Computed values

r2SCAN predicts that Ba3Ir on top of a-ZrO2 (remark: a learned potential made the glass) has a vacuum work function of the separated metal slab of 2.330 eV. r2SCAN+SOC gives Hf3Zr3CrBi2 (P-62m) a MAE of -0.22 meV per magnetic atom and a spin-only magnetisation of 0.15 T. r2SCAN shifted to the HSE06 gap gives Zn5Se4S (R3m) a long-wavelength limit of the optical refractive index n∞ of 2.43, a high-frequency relative permittivity of 5.90, a refractive index at 589 nm of 2.58, a static electronic birefringence of 0.002, a Δn at 589 nm of 0.001 and a direct optical absorption onset E_onset at 1 μm⁻¹ of 2.52 eV. r2SCAN gives Yb2IrIn8 (P4/mmm) an elastic stiffness constant C11 of 120 GPa, an elastic stiffness constant C12 of 32.6 GPa, an elastic stiffness constant C13 of 44.4 GPa, an elastic stiffness constant C33 of 102 GPa, an elastic stiffness constant C44 of 40.5 GPa and an elastic stiffness constant C66 of 32.4 GPa. r2SCAN+rVV10 predicts that La3SbAs2 (Immm) has an elastic stiffness constant C44 of 27.5 GPa, an elastic stiffness constant C55 of 67.1 GPa and an elastic stiffness constant C66 of 28.2 GPa. r2SCAN predicts that TiTaMnFe (P4mm) has a μ_0M_s of 0.033 T and a DOS spin polarization at EF of 32 %. revM11 gives K5AuBi2 (R-3m) a calculated minimum direct energy gap of 4.612 eV. r2SCAN+rVV10 predicts that K3CeY2Se6 (C2/m) has a vibrational contribution to the free energy at 50 K of 23 meV atom⁻¹, a vibrational contribution to the free energy at 100 K of 18 meV atom⁻¹, a vibrational contribution to the free energy at 200 K of -5 meV atom⁻¹, a vibrational contribution to the free energy at 298 K of -41 meV atom⁻¹, a vibrational contribution to the free energy at 600 K of -192 meV atom⁻¹ and a vibrational contribution to the free energy at 1000 K of -453 meV atom⁻¹. HSE06 gives Ca2IrPt3 (R-3m) a calculated electronic band gap of 0.00 eV. r2SCAN+rVV10 predicts that RuTe8Cl2 (C2/c) has a formation energy relative to the convex hull of 14 meV atom⁻¹, an atomisation energy per atom of 2.96 eV atom⁻¹, a calculated density of 6.10 g/cc and a SOC-corrected formation energy of -0.288 eV atom⁻¹. sX-LDA predicts that Cd2Zn2SeTe3 (P-4m2) has a calculated widest gap in the density of states around EF of 1.354 eV and a calculated E_gap (HOMO-LUMO) of 1.354 eV. r2SCAN+SOC predicts that conduction-band electrons in CaAg2F8 (I422) has a thermopower S with 1e+18 carriers/cm³ at 600 K of -797 uV/K, a thermopower S with 1e+19 carriers/cm³ at 600 K of -599 uV/K, a thermopower S with 1e+20 carriers/cm³ at 600 K of -401 uV/K and a thermopower S with 1e+21 carriers/cm³ at 600 K of -207 uV/K.